We ran HSE06 + SOC on p-type carriers in scheelite-type strontium tungsten oxide and found that its max. power factor/τ (T = 300 K) is 14 ×10¹⁰ W/(m K² s), its max. power factor/τ (T = 600 K) is 23 ×10¹⁰ W/(m K² s) and its max. power factor/τ (T = 900 K) is 25 ×10¹⁰ W/(m K² s).
When negative charge carriers (e⁻) in orthorhombic SbN2F5 (Immm, #71) is calculated with HSE06 + SOC, the max. power factor/τ (T = 300 K) is 5.2 ×10¹⁰ W/(m K² s), the max. power factor/τ (T = 600 K) is 14 ×10¹⁰ W/(m K² s) and the max. power factor/τ (T = 900 K) is 24 ×10¹⁰ W/(m K² s).
When negative charge carriers (e⁻) in orthorhombic Ca5Ga2Sb6 (Pbam, #55) is calculated with r2SCAN + SOC (remark: The undoped crystal's own electrons and holes change the coefficient by 10 μV/K or more up to 10¹⁹ per cm³ at 300 K, up to 10²⁰ at 600 K and up to 10²⁰ at 900 K, and the second set's often at heavier doping and lower temperature too. Those values hang on the gap, and on giving electrons and holes the same relaxation time. r2SCAN usually makes a gap too narrow. HSE06 gives these bands a gap of 0.30 eV), the max. power factor/τ (T = 300 K) is 9.7 ×10¹⁰ W/(m K² s), the max. power factor/τ (T = 600 K) is 14 ×10¹⁰ W/(m K² s) and the max. power factor/τ (T = 900 K) is 13 ×10¹⁰ W/(m K² s).
When p-type carriers in monoclinic BaCuSi2P3 (P21/m, #11) is calculated with r2SCAN + SOC (remark: The undoped crystal's own electrons and holes change the coefficient by 10 μV/K or more up to 10¹⁸ per cm³ at 900 K, and the second set's often at heavier doping and lower temperature too. Those values hang on the gap, and on giving electrons and holes the same relaxation time. r2SCAN usually makes a gap too narrow. HSE06 gives these bands a gap of 1.13 eV), the max. power factor/τ (T = 600 K) is 14 ×10¹⁰ W/(m K² s) and the max. power factor/τ (T = 900 K) is 24 ×10¹⁰ W/(m K² s).
When p-type carriers in monoclinic La2CuS4 (P21/c, #14) is calculated with r2SCAN + SOC, the max. power factor/τ (T = 300 K) is 6.8 ×10¹⁰ W/(m K² s), the max. power factor/τ (T = 600 K) is 9.7 ×10¹⁰ W/(m K² s) and the max. power factor/τ (T = 900 K) is 11 ×10¹⁰ W/(m K² s).
We ran HSE06 + SOC on negative charge carriers (e⁻) in matlockite-type strontium bromide fluoride and found that its max. power factor/τ (T = 300 K) is 5.4 ×10¹⁰ W/(m K² s), its max. power factor/τ (T = 600 K) is 15 ×10¹⁰ W/(m K² s) and its max. power factor/τ (T = 900 K) is 27 ×10¹⁰ W/(m K² s).
We ran r2SCAN + SOC on p-type carriers in tetragonal Al2CS (P-4m2, #115) (remark: The undoped crystal's own electrons and holes change the coefficient by 10 μV/K or more up to 10¹⁸ per cm³ at 900 K, and the second set's often at heavier doping and lower temperature too. Those values hang on the gap, and on giving electrons and holes the same relaxation time. r2SCAN usually makes a gap too narrow. HSE06 gives these bands a gap of 1.18 eV) and found that its peak thermoelectric power factor per relaxation time at 300 K for a thermopower magnitude of 100 μV/K or more is 11 ×10¹⁰ W/(m K² s).
We ran r2SCAN + SOC on p-type carriers in rhombohedral SrPdF6 (R-3, #148) (remark: The holes are so heavy that they may hop rather than move in bands, which the calculation assumes) and found that its max. power factor/τ (T = 300 K) is 9.3 ×10¹⁰ W/(m K² s), its max. power factor/τ (T = 600 K) is 7.9 ×10¹⁰ W/(m K² s) and its max. power factor/τ (T = 900 K) is 7.3 ×10¹⁰ W/(m K² s).
When negative charge carriers (e⁻) in hexagonal LuIr3B2 (P6/mmm, #191) is calculated with r2SCAN + SOC (remark: The undoped crystal's own electrons and holes change the coefficient by 10 μV/K or more up to 10²¹ per cm³ at 300 K, up to 10²¹ at 600 K and up to 10²¹ at 900 K, and the second set's often at heavier doping and lower temperature too. Those values hang on the overlap, and on giving electrons and holes the same relaxation time. r2SCAN can close a real gap), the max. power factor/τ (T = 300 K) is 4.7 ×10¹⁰ W/(m K² s), the max. power factor/τ (T = 600 K) is 17 ×10¹⁰ W/(m K² s) and the max. power factor/τ (T = 900 K) is 30 ×10¹⁰ W/(m K² s).
We ran HSE06 + SOC on negative charge carriers (e⁻) in monoclinic HfTi2Ni3PdAs4 (Pm, #6) and found that its max. power factor/τ (T = 300 K) is 3.6 ×10¹⁰ W/(m K² s), its max. power factor/τ (T = 600 K) is 9.8 ×10¹⁰ W/(m K² s) and its max. power factor/τ (T = 900 K) is 9.8 ×10¹⁰ W/(m K² s).
We ran r2SCAN + SOC on negative charge carriers (e⁻) in cubic ordered AlSb0.75As0.25 (P-43m, #215) and found that its peak thermoelectric power factor per relaxation time at 300 K for a thermopower magnitude of 100 μV/K or more is 2.0 ×10¹⁰ W/(m K² s) and its peak thermoelectric power factor per relaxation time at 600 K for a thermopower magnitude of 100 μV/K or more is 27 ×10¹⁰ W/(m K² s).
We ran r2SCAN + SOC on p-type carriers in rhombohedral NaHoSe2 (R-3m, #166) and found that its max. power factor/τ (T = 300 K) is 6.3 ×10¹⁰ W/(m K² s), its max. power factor/τ (T = 600 K) is 18 ×10¹⁰ W/(m K² s) and its max. power factor/τ (T = 900 K) is 32 ×10¹⁰ W/(m K² s).
We ran HSE06 + SOC on electrons in ZrNiGe (Pnma) and found that its max. power factor/τ (T = 300 K) is 11 ×10¹⁰ W/(m K² s), its max. power factor/τ (T = 600 K) is 26 ×10¹⁰ W/(m K² s) and its max. power factor/τ (T = 900 K) is 36 ×10¹⁰ W/(m K² s).
We ran r2SCAN + SOC on negative charge carriers (e⁻) in monoclinic ZrTe5 (zirconium pentatelluride) (Cm, #8) (remark: The undoped crystal's own electrons and holes change the coefficient by 10 μV/K or more up to 10¹⁸ per cm³ at 300 K, up to 10¹⁹ at 600 K and up to 10²⁰ at 900 K, and the second set's often at heavier doping and lower temperature too. Those values, of which some even have their sign reversed, hang on the gap, and on giving electrons and holes the same relaxation time. r2SCAN usually makes a gap too narrow. HSE06 gives these bands a gap of 0.29 eV) and found that its peak thermoelectric power factor per relaxation time at 300 K for a thermopower magnitude of 100 μV/K or more is 11 ×10¹⁰ W/(m K² s).
We ran HSE06 + SOC on negative charge carriers (e⁻) in monoclinic CaNb2F12 (C2, #5) (remark: The electrons are so heavy that they may hop rather than move in bands, which the calculation assumes) and found that its max. power factor/τ (T = 300 K) is 3.3 ×10¹⁰ W/(m K² s), its max. power factor/τ (T = 600 K) is 3.0 ×10¹⁰ W/(m K² s) and its max. power factor/τ (T = 900 K) is 2.6 ×10¹⁰ W/(m K² s).
We ran HSE06 + SOC on negative charge carriers (e⁻) in trigonal BaTiV2O8 (P-3m1, #164) and found that its max. power factor/τ (T = 300 K) is 11 ×10¹⁰ W/(m K² s), its max. power factor/τ (T = 600 K) is 26 ×10¹⁰ W/(m K² s) and its max. power factor/τ (T = 900 K) is 36 ×10¹⁰ W/(m K² s).
When p-type carriers in triclinic Na2CaP2O7 (disodium calcium diphosphate) (P-1, #2) is calculated with HSE06 + SOC (remark: The holes are so heavy that they may hop rather than move in bands, which the calculation assumes), the max. power factor/τ (T = 300 K) is 7.4 ×10¹⁰ W/(m K² s), the max. power factor/τ (T = 600 K) is 6.8 ×10¹⁰ W/(m K² s) and the max. power factor/τ (T = 900 K) is 6.3 ×10¹⁰ W/(m K² s).
When holes in Ca2ScTaO6 (P21/c) is calculated with r2SCAN + SOC, the max. power factor/τ (T = 300 K) is 13 ×10¹⁰ W/(m K² s), the max. power factor/τ (T = 600 K) is 21 ×10¹⁰ W/(m K² s) and the max. power factor/τ (T = 900 K) is 25 ×10¹⁰ W/(m K² s).
We ran r2SCAN + SOC on p-type carriers in rhombohedral ZnTiF6 (zinc fluorotitanate) (R-3, #148) and found that its max. power factor/τ (T = 300 K) is 33 ×10¹⁰ W/(m K² s), its max. power factor/τ (T = 600 K) is 43 ×10¹⁰ W/(m K² s) and its max. power factor/τ (T = 900 K) is 42 ×10¹⁰ W/(m K² s).
When electrons in Ba2ZrGeO6 (Fm-3m) is calculated with HSE06 + SOC, the peak thermoelectric power factor per relaxation time at 300 K for a thermopower magnitude of 100 μV/K or more is 18 ×10¹⁰ W/(m K² s).
When p-type carriers in beta-monocalcium silicate (P-1, #2) is calculated with HSE06 + SOC (remark: The holes are so heavy that they may hop rather than move in bands, which the calculation assumes), the max. power factor/τ (T = 300 K) is 4.3 ×10¹⁰ W/(m K² s), the max. power factor/τ (T = 600 K) is 5.7 ×10¹⁰ W/(m K² s) and the max. power factor/τ (T = 900 K) is 6.6 ×10¹⁰ W/(m K² s).
We ran r2SCAN + SOC on holes in Mg2Cd2Te3Se (C2) and found that its max. power factor/τ (T = 300 K) is 7.2 ×10¹⁰ W/(m K² s), its max. power factor/τ (T = 600 K) is 22 ×10¹⁰ W/(m K² s) and its max. power factor/τ (T = 900 K) is 35 ×10¹⁰ W/(m K² s).
We ran r2SCAN + SOC on p-type carriers in cesium hexaiodostannate(IV) double perovskite (remark: The undoped crystal's own electrons and holes change the coefficient by 10 μV/K or more up to 10¹⁸ per cm³ at 300 K, up to 10¹⁹ at 600 K and up to 10²⁰ at 900 K, and the second set's often at heavier doping and lower temperature too. Those values, of which some even have their sign reversed, hang on the gap, and on giving electrons and holes the same relaxation time. r2SCAN usually makes a gap too narrow. HSE06 gives these bands a gap of 0.64 eV) and found that its max. power factor/τ (T = 300 K) is 8.6 ×10¹⁰ W/(m K² s), its max. power factor/τ (T = 600 K) is 23 ×10¹⁰ W/(m K² s) and its max. power factor/τ (T = 900 K) is 31 ×10¹⁰ W/(m K² s).
When p-type carriers in trigonal CaZn2N2 (P-3m1, #164) is calculated with HSE06 + SOC, the max. power factor/τ (T = 300 K) is 11 ×10¹⁰ W/(m K² s), the max. power factor/τ (T = 600 K) is 35 ×10¹⁰ W/(m K² s) and the max. power factor/τ (T = 900 K) is 64 ×10¹⁰ W/(m K² s).
When negative charge carriers (e⁻) in orthorhombic CsH2PO2 (caesium hypophosphite) (Pnma, #62) is calculated with HSE06 + SOC, the max. power factor/τ (T = 300 K) is 13 ×10¹⁰ W/(m K² s), the max. power factor/τ (T = 600 K) is 31 ×10¹⁰ W/(m K² s) and the max. power factor/τ (T = 900 K) is 47 ×10¹⁰ W/(m K² s).
We ran r2SCAN + SOC on negative charge carriers (e⁻) in cubic ordered Ga0.75Al0.25Sb (P-43m, #215) (remark: The undoped crystal's own electrons and holes change the coefficient by 10 μV/K or more up to 10¹⁸ per cm³ at 600 K and up to 10¹⁹ at 900 K, and the second set's often at heavier doping and lower temperature too. Those values hang on the gap, and on giving electrons and holes the same relaxation time. r2SCAN usually makes a gap too narrow. HSE06 gives these bands a gap of 0.83 eV) and found that its peak thermoelectric power factor per relaxation time at 300 K for a thermopower magnitude of 100 μV/K or more is 6.6 ×10¹⁰ W/(m K² s), its peak thermoelectric power factor per relaxation time at 600 K for a thermopower magnitude of 100 μV/K or more is 25 ×10¹⁰ W/(m K² s) and its peak thermoelectric power factor per relaxation time at 900 K for a thermopower magnitude of 100 μV/K or more is 80 ×10¹⁰ W/(m K² s).
When electrons in Lu2Si2O7 (P43212) is calculated with r2SCAN + SOC, the max. power factor/τ (T = 300 K) is 2.8 ×10¹⁰ W/(m K² s), the max. power factor/τ (T = 600 K) is 6.9 ×10¹⁰ W/(m K² s) and the max. power factor/τ (T = 900 K) is 11 ×10¹⁰ W/(m K² s).
We ran HSE06 + SOC on p-type carriers in orthorhombic Na2AgSb (Cmcm, #63) and found that its max. power factor/τ (T = 300 K) is 22 ×10¹⁰ W/(m K² s), its max. power factor/τ (T = 600 K) is 57 ×10¹⁰ W/(m K² s) and its max. power factor/τ (T = 900 K) is 86 ×10¹⁰ W/(m K² s).
We ran r2SCAN + SOC on p-type carriers in cubic TiRhAs (F-43m, #216) (remark: The undoped crystal's own electrons and holes change the coefficient by 10 μV/K or more up to 10¹⁸ per cm³ at 900 K, and the second set's often at heavier doping and lower temperature too. Those values hang on the gap, and on giving electrons and holes the same relaxation time. r2SCAN usually makes a gap too narrow. HSE06 gives these bands a gap of 1.59 eV) and found that its max. power factor/τ (T = 300 K) is 14 ×10¹⁰ W/(m K² s), its max. power factor/τ (T = 600 K) is 48 ×10¹⁰ W/(m K² s) and its max. power factor/τ (T = 900 K) is 91 ×10¹⁰ W/(m K² s).
We ran r2SCAN + SOC on negative charge carriers (e⁻) in monoclinic AuAsO3 (C2/m, #12) (remark: The undoped crystal's own electrons and holes change the coefficient by 10 μV/K or more up to 10²⁰ per cm³ at 300 K, up to 10²⁰ at 600 K and up to 10²⁰ at 900 K, and the second set's often at heavier doping and lower temperature too. Those values hang on the overlap, and on giving electrons and holes the same relaxation time. r2SCAN can close a real gap. HSE06 gives these bands a gap of 0.30 eV) and found that its max. power factor/τ (T = 300 K) is 5.8 ×10¹⁰ W/(m K² s), its max. power factor/τ (T = 600 K) is 11 ×10¹⁰ W/(m K² s) and its max. power factor/τ (T = 900 K) is 16 ×10¹⁰ W/(m K² s).
When negative charge carriers (e⁻) in hexagonal ScGaO3 (P63/mmc, #194) is calculated with r2SCAN + SOC, the max. power factor/τ (T = 300 K) is 2.5 ×10¹⁰ W/(m K² s) and the max. power factor/τ (T = 900 K) is 14 ×10¹⁰ W/(m K² s).
We ran HSE06 + SOC on p-type carriers in TlSe-type In0.5Ga0.5Te (I4/mcm, #140) and found that its max. power factor/τ (T = 300 K) is 5.4 ×10¹⁰ W/(m K² s), its max. power factor/τ (T = 600 K) is 11 ×10¹⁰ W/(m K² s) and its max. power factor/τ (T = 900 K) is 15 ×10¹⁰ W/(m K² s).